Calculated properties

## Nb3MoS8 (space group Pm)
optB86b-vdW results
total magnetic moment: 0.00 μB per formula unit

## CdPd<sub>2</sub>F<sub>6</sub> (space group P2<sub>1</sub>/c)
r²SCAN results
total magnetic moment: 0.00 μB per formula unit

## NaCa<sub>2</sub>NTe (space group Imma)
HSE06+D3 results
total magnetic moment: 0.00 μB per formula unit

## Ag8Cd15Al8SnS32 (space group I-4)
r2SCANh results
total magnetic moment: 0.00 μB per formula unit

## Bi<sub>2</sub>MnScO<sub>6</sub> (space group C2/c)
r²SCAN results
total magnetic moment: 0.00 μB per formula unit

## LaTi3NbN5 (space group Pmmn)
r²SCAN results
total magnetic moment: 0.00 μB per formula unit

## LaAgMgSe<sub>3</sub> (space group Pc)
r²SCAN results
total magnetic moment: 0.00 μB per formula unit

## MnFe<sub>8</sub>Pd<sub>3</sub> (space group Pmmm)
r²SCAN results
remark: another spin order may be lower
total magnetic moment: 27.89 μB per formula unit

## EuIn<sub>2</sub> (space group Imma)
HSE results
total magnetic moment: 7.11 μB per formula unit

## GdAuZn<sub>2</sub>Ga (space group I-4m2)
WC results
remark: another spin order may be lower
total magnetic moment: 7.19 μB per formula unit

## full-Heusler MnCo<sub>2</sub>Si
GGA-PBEsol results
total magnetic moment: 5.0 μB per formula unit

## VWN<sub>2</sub>Se<sub>2</sub> (space group P4/mmm)
PBE+D3(BJ) results
remark: another spin order may be lower
total magnetic moment: 1.10 μB per formula unit

## Ta<sub>5</sub>Au (space group Cmmm)
r²SCAN results
total magnetic moment: 0.00 μB per formula unit

## Ga<sub>2</sub>CrN<sub>3</sub> (space group C2/m)
HSE results
total magnetic moment: 0.00 μB per formula unit

## Pt<sub>3</sub>In<sub>7</sub> (space group Im-3m)
GGA-PBE results
total magnetic moment: 0.00 μB per formula unit

## CsFeO<sub>2</sub> (space group Pca2<sub>1</sub>)
r2SCAN+U results
total magnetic moment: 0.00 μB per formula unit

## Eu<sub>2</sub>SiSe<sub>4</sub> (space group P2<sub>1</sub>/m)
r2SCAN+rVV10 results
total magnetic moment: 14.0 μB per formula unit

## Ti<sub>2</sub>RuIr<sub>2</sub>Ge<sub>2</sub> (space group R3m)
r²SCAN results
total magnetic moment: 0.00 μB per formula unit

## La<sub>2</sub>ZnVO<sub>6</sub> (space group R-3)
r²SCAN results
remark: another spin order may be lower
total magnetic moment: 1.0 μB per formula unit

## NaZn<sub>3</sub>AlS<sub>5</sub> (space group Cmc2<sub>1</sub>)
r2SCAN+rVV10 results
total magnetic moment: 0.00 μB per formula unit

## GaVTe4 (space group P-6m2)
PBE+D3(BJ) results
remark: another spin order may be lower
total magnetic moment: 0.79 μB per formula unit

## RbCaAs (space group P4/nmm)
r2SCAN+rVV10 results
total magnetic moment: 0.00 μB per formula unit

## Na<sub>2</sub>TlMnO<sub>4</sub> (space group P2/m)
r2SCAN+U results
total magnetic moment: 0.00 μB per formula unit

## SnGe<sub>2</sub>Sb (space group P2<sub>1</sub>/m)
r2SCAN+rVV10 results
total magnetic moment: 0.00 μB per formula unit